{"formula": "zinc(II) oxide (ZnO)", "case": "F on the O site next to interstitial H (F_O–H_i)", "xc": "HSE", "remark": "F_O–H_i(+2) is lower with its parts further apart", "binding energy of the complex (positive if bound) for F_O• + H_i• ⇌ (F_O–H_i)•• [eV]": -0.51}
{"formula": "2H-WSe2", "sg": "P63/mmc", "case": "Cl on Se's site next to O on Se's site", "xc": "HSE", "binding energy of the complex (positive if bound) for Cl_Se• + O_Se× ⇌ (Cl_Se–O_Se)• [eV]": 0.11, "binding energy of the complex (positive if bound) for Cl_Se× + O_Se× ⇌ (Cl_Se–O_Se)× [eV]": 0.21}